Within vdW-DF-cx, Tl2TeCl4Br2 in I4/mmm, tetragonal (cell parameters taken from Cs2TeCl4Br2) is found to have a calculated direct gap Eg,dir of 2.344 eV. Within PBEsol, cubic spinel cadmium dichromium tetraoxide is found to have a calculated direct band gap of 1.31 eV. PSeCl in C2/m, monoclinic was studied in HSE06, where its calculated Eg equals 2.64 eV. C14H10CdN6O6 in C2/c, monoclinic was studied in r²SCAN+rVV10, where its hole mass along an axis tilted 2° from [10−1] equals 19 m₀. Within r2SCAN, Co7Pt in Fm-3m, cubic (+3% biaxial strain in (001), no Poisson relaxation) (remark: doubtful) is found to have a strain energy Es of 25.57 meV/atom. Sr3Ca3As4P2 in P-62m was studied in r²SCAN+rVV10, where its enthalpy of formation equals -1.28 eV/atom. AgNb3O8 in P21/c, monoclinic was studied in r²SCAN+SOC, where its spin splitting ΔEVB equals 0.00 meV, its spin-splitting parameter α of the valence band equals 0.00 eV Å, its magnitude of the conduction-band spin splitting equals 0.00 meV and its linear spin-splitting coefficient of the conduction band equals 0.00 eV Å. The (100) face of ZrS (zirconium monosulfide) in P4/nmm, tetragonal (5.4 Å slab) was studied in LDA (remark: doubtful: the cell's symmetry or starting geometry may have kept it from a lower structure), where its N(E) within ~0.2 eV of EF equals 1.030 states/eV per atom.